First-principles data

Calculations on Ca(SCN)₂ [C2/c] with DFT (r2SCAN) yield a total spin moment of 0.00 μB/formula unit.